DFT results

Si3Ge5 (space group R3m) by PBEsol -> volume of the unit cell (hexagonal axes) 519.8 Å³, number of atoms in the cell 24
Y2PtNi (space group P4/mmm) by r2SCAN+rVV10 -> unit cell volume (Z = 1) 79.73 Å³, volume per atom 19.93 Å³
Li$_{2}$BeO$_{2}$ (space group I$\bar{4}$2d) by r2SCAN -> cell volume (Z = 4) 146.0 Å³
ScAgZnAl (space group F-43m) by PBEsol -> cell volume V 265.3 Å³, number of formula units Z 4
Ba2UTiTe7 (space group Pnma) by r2SCAN+rVV10 -> unit-cell volume 1464 Å³, number of atoms in the cell 44
YbLu$_{2}$Po$_{4}$ (space group P2/m) by r2SCAN+rVV10 -> unit cell volume (Z = 1) 241.6 Å³, volume per atom 34.52 Å³
BaZrP$_{2}$ (space group R$\bar{3}$m) by r2SCAN+SOC -> unit cell volume (hexagonal axes) 300.1 Å³, number of atoms in the cell 12
ordered Ba$_{0.5}$Sr$_{0.5}$ICl (space group R3m) by vdW-DF3-opt1 -> unit-cell volume (hexagonal axes) 664.4 Å³, number of atoms in the cell 18
Sc$_{4}$In$_{3}$N$_{7}$ (space group I4mm) by PBEsol -> unit cell volume (Z = 2) 330.8 Å³, volume per atom 11.82 Å³
Cd4SSeTe2 (space group R3m, No. 160) by Stillinger-Weber (force field) -> cell volume (hexagonal axes) 718.3 Å³, number of formula units Z 3
In$_{2}$ZnHfN$_{4}$ (space group Pm) by PBEsol -> unit-cell volume (Z = 1) 115.3 Å³
Ag$_{3}$SnP$_{7}$ (space group P2$_{1}$/m) by PET-MAD-S 1.6 (machine-learned potential) -> cell volume V 444.0 Å³, number of formula units Z 2
ordered Hf$_{0.5}$Ti$_{0.5}$NbCN (space group P3m1) by CHGNet 0.3.0 (machine-learned potential) -> unit cell volume 88.76 Å³, number of atoms in the cell 8
Cd$_{3}$Mg$_{3}$SSe$_{5}$ (space group P3m1) by vdW-DF-cx -> conventional cell volume (12 atoms) 330.1 Å³
Ca$_{2}$TiSnO$_{6}$ (space group P4/mmm) by PBEsol -> unit cell volume 122.0 Å³, number of formula units Z 1, volume per atom 12.20 Å³
tin disulfide (SnS$_{2}$) (space group I$\bar{4}$2d) by PBEsol -> unit cell volume (Z = 4) 329.9 Å³, volume per atom 27.49 Å³
Hf2ZrTiSe8 (space group P2/m) by rVV10 -> unit cell volume (12 atoms) 300.7 Å³, volume per atom 25.06 Å³
La$_{3}$NdTe$_{4}$Cl$_{4}$ (space group Fmm2) by PET-OMat-S (machine-learned potential) -> volume of the conventional unit cell (48 atoms) 1367 Å³
ordered InAs$_{0.6}$Sb$_{0.4}$ (space group Cm) by PBE -> cell volume (20 atoms) 645.2 Å³, volume per atom 32.26 Å³
LaTaPO (space group P4/nmm) by r2SCAN -> unit-cell volume (Z = 2) 149.9 Å³, volume per atom 18.73 Å³
HfTiMnRu (space group F$\bar{4}$3m) by PBEsol -> unit-cell volume (16 atoms) 234.2 Å³
Sr$_{2}$NbSbO$_{6}$ (space group R$\bar{3}$) by r2SCAN -> cell volume (hexagonal axes, Z = 3) 430.2 Å³
Y$_{8}$NSe$_{3}$S$_{4}$ (space group R$\bar{3}$m) by r2SCAN -> cell volume (hexagonal axes, 48 atoms) 1031 Å³
Sc5Ge4 (space group Pnma) by r2SCAN -> conventional cell volume 712.8 Å³, number of atoms in the cell 36, volume per atom 19.80 Å³